* MgAl$_2$Si$_2$ [P$\bar{3}$m1, #164]: r2SCAN cell volume (5 atoms) 95.40 Å³, volume per atom 19.08 Å³
* CoPd2Se4 [Imma]: r2SCAN cell volume 545.7 Å³, number of atoms in the cell 28, volume per atom 19.49 Å³
* Ge3Si [Pmma]: Tersoff (force field) cell volume 175.5 Å³, number of formula units Z 2
* ScSb$_3$Se$_4$Te$_2$ [R3m, #160]: LDA cell volume (hexagonal axes) 802.7 Å³, number of atoms in the cell 30